With r²SCAN, we obtain for TaNb6Zn in Amm2 an abs. cross section per particle volume (small sphere in water, 400–700 nm) of 13 μm²/μm³ and an abs. cross section per particle volume (small sphere in water, 700–1350 nm) of 3.3 μm²/μm³.
With r²SCAN, we obtain for CaY2InN in P4/mmm an abs. cross section per particle volume (small sphere in water, 400–700 nm) of 14 μm²/μm³ and an abs. cross section per particle volume (small sphere in water, 700–1350 nm) of 4.9 μm²/μm³.
With r²SCAN, we obtain for CeMn2Si2 in I4/mmm an abs. cross section per particle volume (small sphere in water, 400–700 nm) of 13 μm²/μm³ and an abs. cross section per particle volume (small sphere in water, 700–1350 nm) of 4.7 μm²/μm³.
With r²SCAN, we obtain for Y6Ge2Se3S in C2/m an abs. cross section per particle volume (small sphere in water, 400–700 nm) of 17 μm²/μm³ and an abs. cross section per particle volume (small sphere in water, 700–1350 nm) of 13 μm²/μm³.
With r²SCAN, we obtain for TiCo2Ga5 in No. 139 an abs. cross section per particle volume (small sphere in water, 400–700 nm) of 12 μm²/μm³ and an abs. cross section per particle volume (small sphere in water, 700–1350 nm) of 4.0 μm²/μm³.
Calculations on Mg3ZrIr4 in No. 229 with r²SCAN yield an abs. cross section per particle volume (small sphere in water, 400–700 nm) of 14 μm²/μm³ and an abs. cross section per particle volume (small sphere in water, 700–1350 nm) of 7.3 μm²/μm³.
Calculations on MgV2Rh3 in No. 123 with r²SCAN yield an abs. cross section per particle volume (small sphere in water, 400–700 nm) of 11 μm²/μm³ and an abs. cross section per particle volume (small sphere in water, 700–1350 nm) of 3.6 μm²/μm³.
With r²SCAN, we obtain for CaYS2 in No. 123 an abs. cross section per particle volume (small sphere in water, 400–700 nm) of 20 μm²/μm³ and an abs. cross section per particle volume (small sphere in water, 700–1350 nm) of 35 μm²/μm³.
With r²SCAN, we obtain for LaRh in No. 63 an abs. cross section per particle volume (small sphere in water, 400–700 nm) of 12 μm²/μm³ and an abs. cross section per particle volume (small sphere in water, 700–1350 nm) of 3.8 μm²/μm³.
Calculations on Zr2RhPt5 in No. 55 with r²SCAN yield an abs. cross section per particle volume (small sphere in water, 400–700 nm) of 6.9 μm²/μm³ and an abs. cross section per particle volume (small sphere in water, 700–1350 nm) of 2.5 μm²/μm³.
With r²SCAN, we obtain for YNiAl2 in No. 65 an abs. cross section per particle volume (small sphere in water, 400–700 nm) of 24 μm²/μm³ and an abs. cross section per particle volume (small sphere in water, 700–1350 nm) of 6.1 μm²/μm³.
With r²SCAN, we obtain for Ba2IrPdZn6 in No. 225 an abs. cross section per particle volume (small sphere in water, 400–700 nm) of 11 μm²/μm³ and an abs. cross section per particle volume (small sphere in water, 700–1350 nm) of 10 μm²/μm³.